Computed values

r2SCAN meta-GGA run on Gd0.5Y0.5VO4 (space group I41/amd), random alloy finished: average Gd–O bond length = 2.40 Å, average Y–O bond length = 2.38 Å
r2SCAN meta-GGA run on Ba2Mg0.25Zn0.75TeO6 (space group Fm-3m), random alloy finished: average Mg–O bond length = 2.13 Å, average Zn–O bond length = 2.13 Å
r2SCAN meta-GGA run on Sn0.738Ge0.262O2 (space group P42/mnm), random alloy finished: average Sn–O bond length = 2.05 Å, average Ge–O bond length = 1.93 Å
r2SCAN meta-GGA run on GexTi1−xO2 (x = 0.119) (space group #136), substitutionally disordered alloy finished: average Ge–O bond length = 1.90 Å, average Ti–O bond length = 1.96 Å
r2SCAN+rVV10 run on BaxSr1−xS3 (x = 0.5) (space group #113), substitutionally disordered alloy finished: average Ba–S bond length = 3.33 Å, average Sr–S bond length = 3.28 Å
r2SCAN meta-GGA run on MoIr1−xRhx (x = 0.767) (space group #51), substitutionally disordered alloy finished: average Mo–Ir bond length = 2.73 Å, average Mo–Rh bond length = 2.74 Å, average NN distance d(Ir–Ir) = 2.76 Å, average Ir–Rh bond length = 2.76 Å, average NN distance d(Rh–Rh) = 2.75 Å
r2SCAN+rVV10 run on PbxCr1−xS (x = 0.938) (space group #225), substitutionally disordered alloy finished: average Pb–S bond length = 2.97 Å, average Cr–S bond length = 2.69 Å
r2SCAN+rVV10 run on In4.5Ga2.5Te10 (space group R32), random alloy finished: average In–Ga bond length = 2.63 Å, average In–Te bond length = 2.82 Å, average Ga–Te bond length = 2.65 Å